LiCl·H2O (Cmcm), mobile electrons
functional: HSE06 with spin–orbit coupling
Seebeck coefficient at 900 K (doping 1e+18 per cm³): -539 μV/K
Seebeck coefficient at 900 K (doping 1e+19 per cm³): -343 μV/K
Seebeck coefficient at 900 K (doping 1e+20 per cm³): -160 μV/K

monazite-type bismuth(III) arsenate, p-type transport
functional: r2SCAN with spin–orbit coupling
Seebeck coefficient at 900 K (doping 1e+18 per cm³): 803 μV/K
Seebeck coefficient at 900 K (doping 1e+19 per cm³): 604 μV/K
Seebeck coefficient at 900 K (doping 1e+20 per cm³): 406 μV/K
Seebeck coefficient at 900 K (doping 1e+21 per cm³): 209 μV/K

Sr2GeO4 (P21/c), electrons
functional: HSE06 with spin–orbit coupling
Seebeck coefficient at 900 K (doping 1e+18 per cm³): -518 μV/K
Seebeck coefficient at 900 K (doping 1e+19 per cm³): -322 μV/K
Seebeck coefficient at 900 K (doping 1e+20 per cm³): -144 μV/K

ordered AlAs0.5P0.5 (P-4m2), mobile electrons
functional: HSE06 with spin–orbit coupling
Seebeck coefficient at 900 K (doping 1e+18 per cm³): -516 μV/K
Seebeck coefficient at 900 K (doping 1e+19 per cm³): -322 μV/K
Seebeck coefficient at 900 K (doping 1e+20 per cm³): -163 μV/K

BaSn(BO3)2 (R-3), electrons
functional: r2SCAN with spin–orbit coupling
Seebeck coefficient at 900 K (doping 1e+18 per cm³): -612 μV/K
Seebeck coefficient at 900 K (doping 1e+19 per cm³): -415 μV/K
Seebeck coefficient at 900 K (doping 1e+20 per cm³): -227 μV/K
Seebeck coefficient at 900 K (doping 1e+21 per cm³): -82 μV/K

anticotunnite sodium sulphide, p-type transport
functional: r2SCAN with spin–orbit coupling
Seebeck coefficient at 900 K (doping 1e+18 per cm³): 843 μV/K
Seebeck coefficient at 900 K (doping 1e+19 per cm³): 645 μV/K
Seebeck coefficient at 900 K (doping 1e+20 per cm³): 447 μV/K
Seebeck coefficient at 900 K (doping 1e+21 per cm³): 256 μV/K

SrSnV2O8 (C2/c), p-type transport
functional: HSE06 with spin–orbit coupling
Seebeck coefficient at 900 K (doping 1e+18 per cm³): 818 μV/K
Seebeck coefficient at 900 K (doping 1e+19 per cm³): 620 μV/K
Seebeck coefficient at 900 K (doping 1e+20 per cm³): 422 μV/K
Seebeck coefficient at 900 K (doping 1e+21 per cm³): 226 μV/K

ordered Mg0.5Cd0.5Te (Pmc2_1), p-type transport
functional: HSE06 with spin–orbit coupling
Seebeck coefficient at 900 K (doping 1e+18 per cm³): 656 μV/K
Seebeck coefficient at 900 K (doping 1e+19 per cm³): 458 μV/K
Seebeck coefficient at 900 K (doping 1e+20 per cm³): 265 μV/K
Seebeck coefficient at 900 K (doping 1e+21 per cm³): 98 μV/K

AgInSeS (I2_12_12_1), mobile electrons
functional: HSE06 with spin–orbit coupling
Seebeck coefficient at 900 K (doping 1e+18 per cm³): -388 μV/K
Seebeck coefficient at 900 K (doping 1e+19 per cm³): -201 μV/K
Seebeck coefficient at 900 K (doping 1e+20 per cm³): -72 μV/K

SrAgBi (P6_3/mmc), mobile electrons
functional: r2SCAN with spin–orbit coupling
remark: The undoped crystal's own electrons and holes change the coefficient by 10 μV/K or more up to 10²⁰ per cm³ at 300 K, up to 10²⁰ at 600 K and up to 10²⁰ at 900 K, and the second set's often at heavier doping and lower temperature too. Those values hang on the overlap, and on giving electrons and holes the same relaxation time. r2SCAN can close a real gap
Seebeck coefficient at 900 K (doping 1e+18 per cm³): -81 μV/K
Seebeck coefficient at 900 K (doping 1e+19 per cm³): -88 μV/K
Seebeck coefficient at 900 K (doping 1e+20 per cm³): -134 μV/K
Seebeck coefficient at 900 K (doping 1e+21 per cm³): -86 μV/K

AgInGeTe4 (I-4), p-type transport
functional: r2SCAN with spin–orbit coupling
remark: The undoped crystal's own electrons and holes change the coefficient by 10 μV/K or more up to 10¹⁸ per cm³ at 900 K, and the second set's often at heavier doping and lower temperature too. Those values hang on the gap, and on giving electrons and holes the same relaxation time. r2SCAN usually makes a gap too narrow. HSE06 gives these bands a gap of 1.10 eV
Seebeck coefficient at 900 K (doping 1e+18 per cm³): 306 μV/K
Seebeck coefficient at 900 K (doping 1e+19 per cm³): 422 μV/K
Seebeck coefficient at 900 K (doping 1e+20 per cm³): 245 μV/K
Seebeck coefficient at 900 K (doping 1e+21 per cm³): 103 μV/K

C2H3KN8O2 (P-1), p-type transport
functional: r2SCAN with spin–orbit coupling
remark: The holes are so heavy that they may hop rather than move in bands, which the calculation assumes
Seebeck coefficient at 900 K (doping 1e+18 per cm³): 766 μV/K
Seebeck coefficient at 900 K (doping 1e+19 per cm³): 568 μV/K
Seebeck coefficient at 900 K (doping 1e+20 per cm³): 369 μV/K
Seebeck coefficient at 900 K (doping 1e+21 per cm³): 166 μV/K